DFT results

Task: estimate the r²SCAN result for hexagonal Li2Ta2N3 in P63/mmc.
Answer: magnetic moment 0.09 μB per atom

Task: estimate the r²SCAN result for orthorhombic NaMn2HO2 in Cmc21.
Answer: heat of formation -1.36 eV/atom

Q: What does r²SCAN give for Rb2BiH in Pnma?
A: The calculated Kane energy at the minimum direct band gap is 1.81 eV and the calculated absorption onset relative to the band gap is 0.16 eV.

Task: estimate the PET-OMat, quasi-harmonic to first order (on a structure that the potential relaxed and DFT didn't) result for PrTeBr in P4/nmm.
Answer: orientationally averaged coefficient of linear thermal expansion α at 300 K from a machine-learned interatomic potential 17.5 ppm/K, MLIP-predicted coefficient of thermal expansion αa at 300 K 18.4 ppm/K, linear thermal expansion coefficient along the b axis at 300 K from a machine-learned potential 18.4 ppm/K and thermal expansion coefficient along the c axis at 300 K from a machine-learned potential 15.7 ppm/K

Q: What does evGW0 give for tetragonal lithium strontium germanate in I-42m?
A: The calculated energy band gap is 7.51 eV.

Task: estimate the r²SCAN result for cubic KNiMoF6 in F-43m.
Answer: largest site-resolved magnetic moment 1.74 μB, saturation magnetization 0.44 T and magnetic energy difference ΔE = E_other − EFM (lowest-energy other order) 12 meV per magnetic atom

Task: estimate the PBEsol+D3 result for trigonal GeSSe in P3m1 (-1% uniaxial deformation along [0001]).
Answer: atomic volume 19.9 Å³/atom

Q: What does HSE06 give for orthorhombic Be11C4N2 in Amm2?
A: The calculated lowest direct bandgap is 2.16 eV.

Q: What does r²SCAN+rVV10 give for LiHSO4 in P21/c?
A: The heat of formation is -1.67 eV/atom.
As measured, it has a formation enthalpy of -1143 kJ/mol, or -1.692 eV/atom.

Task: estimate the HSE06 defect energies in mass action result for the 4H polytype of SiC containing 10^18.8 Al dopant atoms/cm³ after growth at 1350 °C in a 10^−1 bar hydrogen ambient with anion share 1 (remark: hydrogen from H2 or its compound with the anion, whichever gives it the lower chemical potential).
Answer: base-10 logarithm of the hole concentration per cm³ 17.65, log₁₀(compensating charge density/cm⁻³) 14.15 and dopant supersaturation -0.0883 eV

Task: estimate the rev-vdW-DF2 result for tetragonal SrBi3O4Br3 in I4mm.
Answer: density 7.38 g cm⁻³ and decomposition energy (negative if stable) 35 meV atom⁻¹

Q: What does r²SCAN give for rhombohedral Li2PtSi2 in R-3m (wavelength: 633, thickness: 10)?
A: The C* is 5, the flat-surface solar absorptance is 47 %, the visible light transmittance of a 10 nm thick film is 25 % and the width of the photon-energy interval showing hyperbolic behaviour is 0.00 eV.

Q: What does r²SCAN give for orthorhombic BaPd5Ge3 in Cmcm?
A: The density is 8.71 g cm⁻³, the decomposition energy (negative if stable) is -23 meV atom⁻¹, the atomisation energy per atom is 4.45 eV/atom and the DOS at EF is 0.40 per eV per atom.

Task: estimate the GW (G₀W₀@PBE) result for zinc monoxide (at a pressure of 2.5 GPa).
Answer: calculated Eg^dir 1.890 eV
As measured, ZnO (wurtzite, P63mc) at ambient pressure has a band gap of 3.35 eV (300 K, direct).

Task: estimate the WC result for hexagonal TaWCo6 in P-6m2.
Answer: calculated energy band gap 0.00 eV

Q: What does r²SCAN give for LaGd3O4Cl4 in Amm2 (remark: the magnetic order is undecided)?
A: The largest site-resolved magnetic moment is 6.86 μB, the saturation magnetization is 0.00 T and the magnetic energy difference ΔE = E_other − EFM (lowest-energy other order) is -3 meV per magnetic atom.

Q: What does r²SCAN give for tetragonal zinc gallium telluride in I-42m?
A: The magnetic moment is 0.00 μB per atom.

Task: estimate the r²SCAN result for orthorhombic FeCo2Si6 in Immm.
Answer: heat of formation -0.29 eV/atom

Task: estimate the PW91 result for InGaP2 in P3m1 (+3.6% uniaxial strain along [0001], other dimensions held).
Answer: calculated energy band gap 0.21 eV
Experimentally, InGaP2 (phase not stated) has a band gap of 1.83 eV (p-type layer in tandem cell).

Task: estimate the HSE06 result for Mg2TaN3 in Cmc21.
Answer: calculated lowest direct bandgap 4.33 eV

Q: What does r²SCAN+rVV10 give for tetragonal PbBi2O4 in I4/mmm?
A: The magnetic moment is 0.00 μB per atom.

Task: estimate the r²SCAN+rVV10 result for orthorhombic NaBiO2 in Fdd2.
Answer: density 7.31 g cm⁻³ and atomisation energy per atom 3.82 eV/atom

Task: estimate the r²SCAN result for B2 IrAl (ε_biax = -0.5% in the (001) plane).
Answer: lowest ω_opt(Γ) (< 0 if imaginary) 297.9 cm^-1, e-ph resistivity at 300 K (I ∥ ab) 3.305 uOhm cm, c-axis resistivity due to electron-phonon scattering at 300 K 3.327 uOhm cm, electron-phonon mass enhancement parameter λ 0.101 and electron mean free path at 300 K 122.5 nm

Task: estimate the a fit to the RPA's screening (on r²SCAN's bands) result for rhombohedral Cs5I4Br in R-3m.
Answer: screening wave vector 1.17 Å⁻¹